Simulation summary

Task: estimate the DD-RSH-CAM result for a magnesium-for-aluminum substitution (Mg_Al) in aluminum tantalum oxide (AlTaO4) (space group #12).
Answer: trap level E_t − E_v (+/0) 1.50 eV, trap depth E_c − E_t (+/0) 5.97 eV, trap level E_t − E_v (0/-) 2.05 eV and trap depth E_c − E_t (0/-) 5.42 eV